DFT results

crystal & symmetry & method & G$_H$ [GPa] & E$_{Hill}$ [GPa] & maximum phonon frequency at Γ (simulation cell) [cm^-1] & alloy formation enthalpy from the P-3m1 parent compounds PdTe$_2$ and PtTe$_2$ [meV per atom] & ν$_H$ & polycrystalline P-wave velocity [km s⁻¹] \\
\hline
PtPd$_2$Te$_6$ & No. 148 & PET-OMAD-S (machine-learned potential) & 30.68 & 81.22 & 178.9 & 2.788 & 0.324 & 3.602 \\